DFT results

| Compound | Space group | Method | Remark | Highest zone-center phonon frequency [cm-1] |
|---|---|---|---|---|
| TlAlSiO4 | Pnma | r2SCAN | without LO-TO splitting | 1148 |
| K2Na4Fe2O5 | P4_2/mnm | r²SCAN+U | has imaginary modes; without LO-TO splitting | 730 |